| Crystal | Space group | Case | Theory | Remark | Result |
|---|---|---|---|---|---|
| orthorhombic CaGe₂O₅ | - | evaluated at temperature T = 300 K | r2SCAN meta-GGA | - | median phonon mean free path for heat conduction 63 nm; median phonon group velocity (heat-carrying modes) 4.0 km/s; median relaxation time of heat-carrying phonons 15 ps |
| lutetium manganite (LuMnO₃) | No. 185 | - | vdW-DF3-opt2 | - | elastic tensor component C33 349 GPa; elastic tensor component C44 95.4 GPa; elastic tensor component C66 55.1 GPa |
| Co₂Cr | No. 63 | (001) surface, film thickness 7.8 Å | MEAM (force field) | - | surface formation energy 1.79 J/m2 |
| SnO₂ (110)/Sc₂O₂S (0001) stack | - | - | r²SCAN+rVV10 | - | W_sep 0.754 J/m2; smallest cross-interface atomic separation 2.21 angstrom; interface dipole Δ 0.489 eV |
| solid solution of sodium in copper | - | - | r2SCAN meta-GGA | - | sensitivity of stacking-fault energy to solute concentration -2.788 mJ/m² per at.%; γ_SFE (pure host metal) 51.074 mJ/m²; excess volume per solute atom 7.102 Å³ |
| Sn₂Ni₂Ca₃ | No. 57 | - | r2SCAN meta-GGA | - | computed energy gap 0.00 eV |
| melt-quenched amorphous Hf₀.₅₇Zr₀.₂₃Ta₀.₁₅Si₀.₀₅O₂.₀₇₅ | - | - | r²SCAN+rVV10 | a learned potential made the glass | ρ 8.10 g/cm^3 |
| rutile chromium dioxide | No. 136 | (100) surface, film thickness 8.8 Å | vdW-DF-cx | - | work function 5.98 eV |
| Bi4NbO8Br | Pbcn | O vacancy, site 8d at 0.09 0.43 0.81 | r²SCAN with HSE06 band edges | further charges may be stable; By its imaginary polar vibration the perfect crystal would distort at 0 K, and these numbers are for the undistorted form | (+2/+1) level relative to the valence band maximum 2.77 eV; (+2/+1) level's depth below the conduction band minimum 0.02 eV; (+1/0) level relative to the valence band maximum 2.79 eV; (+1/0) level's depth below the conduction band minimum 0.00 eV |
| Fe₃MnTa₄ | No. 123 | - | r2SCAN meta-GGA | - | unscreened Drude ħω_p 4.34 eV; minimum Drude plasma frequency over polarization directions 3.46 eV; energy of the lowest plasmon mode 21.19 eV; total solar absorptance of an opaque surface 43 %; T_lum (film thickness 10 nm) 15 %; hyperbolic spectral bandwidth Δ(ħω) 0.00 eV |
| Be₂NdLiH₈ | No. 147 | - | r2SCAN meta-GGA | 4f levels left out | computed energy gap 3.33 eV |
| CaZrN2O8 | P-3 | - | LDA+U | - | computed smallest direct gap 3.228 eV |